Computed values

## hexagonal Cs2I4O11 (P6_3)
r2SCAN meta-GGA results
linear pressure coefficient of E_g: 12.4 meV/GPa
computed V(dE_g/dV): -0.37 eV
computed change in the smallest direct energy gap per unit volumetric strain: -0.63 eV
bulk modulus of elasticity: 29.7 GPa

## monoclinic C14H14Br2NbO4 (C2/c)
r2SCAN+rVV10 results
energy above the convex hull: 233 meV per atom
cohesive energy of the solid: 4.96 eV atom⁻¹
D_calc: 2.26 g/cm^3

## tetragonal hafnium niobium carbide (Hf4NbC4) (I4/m), -3% biaxial strain in the (001) plane, other dimensions held
DFT (PBEsol) results
mean density of states in a window of roughly ±0.2 eV centred on E_F: 0.445 states/eV per atom
strain energy E_s: 44.18 meV per atom
average of the two in-plane principal stresses (tension taken as positive): -19.05 GPa

## monoclinic CsLaC2O6 (C2/c)
r2SCAN meta-GGA results
modulus of rigidity: 20.5 GPa
E: 54.2 GPa
negative ratio of transverse to axial strain: 0.32
D_calc: 4.11 g/cm^3
bulk modulus of elasticity: 46.1 GPa
universal elastic anisotropy index: 3.6

## PdAuGa3 (Immm)
r2SCAN meta-GGA results
electric field gradient V_zz at Pd: 1.27 ×10²¹ V/m²
asymmetry parameter η of the Pd EFG tensor: 0.20
magnitude of the Pd quadrupole coupling constant: 20.2 MHz
maximum palladium nuclear quadrupole resonance (NQR) frequency: 6.02 MHz

## orthorhombic LaSb3O9 (Cmcm), La vacancy (V_La), in the growth that favours it most
r2SCAN with HSE06 band edges results
formation energy (E_F = E_g/2): 4.79 eV

## F-43m ZnTe(110) on Pnma SrCaSi(100)
r2SCAN+rVV10 with HSE06 band edges results
valence band offset (ZnTe relative to SrCaSi): -0.516 eV
conduction band offset (ZnTe relative to SrCaSi): 0.676 eV

## monoclinic RbNa2C2O6 (C2/m)
r2SCAN meta-GGA results
computed band-gap energy: 0.0 eV

## monoclinic strontium calcium selenide (Sr5CaSe6) (C2/m), (131) slab, terminated by Sr5CaSe6 over Sr5CaSe6
r2SCAN+rVV10 results
surface energy per unit area: 0.5 J m⁻²

## Au2SiS3 (Cc)
DFT (PBEsol) results
softest optical mode frequency at q = 0 (negative if unstable): 26.03 cm⁻¹
average ε_∞: 9.114
directionally averaged long-wavelength refractive index: 3.019

## monoclinic manganese gallium chloride (MnGaCl5) (C2/c)
r2SCAN+U+rVV10 shifted to the HSE06 gap results
long-wavelength index of refraction: 1.77
clamped-ion dielectric permittivity ε(∞): 3.12
n at 589 nm: 1.80
long-wavelength refractive-index anisotropy: 0.046
birefringence at 589 nm: 0.051
Abbe number V_d: 34

## monoclinic Pd3SbAs (C2/m)
r2SCAN meta-GGA results
C44: 31.7 GPa
C55: 55.6 GPa
C66: 11.2 GPa
C15: -0.6 GPa
C25: 15.9 GPa
C35: -3.6 GPa

## tetragonal HgSrSb2O7 (P4_122)
G0W0 with the Bethe-Salpeter equation (from r2SCAN) results
lowest direct excitonic transition energy from G₀W₀ and the Bethe–Salpeter equation: 2.66 eV
computed excitonic binding energy entering the optical bandgap: 0.26 eV

## wurtzite BeTe
r2SCAN+rVV10 results
computed band-gap energy: 2.5 eV
lab value: BeTe (F-43m): band gap = 2.8 eV

## orthorhombic HIO3 (P2_12_12_1)
r2SCAN and r2SCAN+rVV10 results
frequency of the highest polar LO mode: 3182 cm⁻¹

## C2H2O4Pb (P212121)
r2SCAN+rVV10 results
rms vibrational amplitude of lead along a single axis at T = 0 K: 0.038 Å
rms vibrational amplitude of hydrogen along a single axis at T = 0 K: 0.154 Å
rms vibrational amplitude of carbon along a single axis at T = 0 K: 0.066 Å
rms vibrational amplitude of oxygen along a single axis at T = 0 K: 0.074 Å